Calculated properties

Ag$_{2}$HgSnSTe$_{3}$ [Cm], +1.6% (010) biaxial strain
functional: PET-OMat-S (machine-learned potential)
energy relative to the unstrained cell: 3.088 meV/atom
mean in-plane stress, positive in tension: 0.943 GPa

2H-ScCuO$_{2}$ [P6$_{3}$/mmc], shear strain of +1.2% between the [1$\bar{1}$00] and [11$\bar{2}$0] directions
functional: PBEsol
energy relative to the unstrained cell: 0.422 meV/atom
shear stress: 0.878 GPa

MgCu$_{2}$GeTe$_{4}$ [I$\bar{4}$2m], +4.5% equibiaxial strain in (001), other strain components zero
functional: r2SCAN
energy relative to the unstrained cell: 35.68 meV/atom
mean in-plane stress, positive in tension: 4.039 GPa

SnGe [Imm2], shear strain of +1.12% between the [010] and [100] directions
functional: r2SCAN
energy relative to the unstrained cell: 0.310 meV/atom
shear stress: 0.308 GPa